DFT results

crystal; space group; case; theory; lattice thermal conductivity within one 100 nm grain (a) [W/(m K)]; lattice thermal conductivity within one 100 nm grain (b) [W/(m K)]; lattice thermal conductivity within one 100 nm grain (c) [W/(m K)]
CdSiN2; Pna21; at 600 K; DFT-r2SCAN; 4.8; 5.2; 5.4